formula & symmetry & theory & result \\
\hline
CuSbTe2 & R3m & PET-OMat-S (machine-learned potential) & cell volume (hexagonal axes) 387.4 Å³; number of atoms in the cell 12; volume per atom 32.28 Å³ \\
nickel dichromate (NiCr$_2$O$_7$) & C2 & r²SCAN+U & unit-cell volume 264.6 Å³; number of atoms in the cell 20; volume per atom 13.23 Å³ \\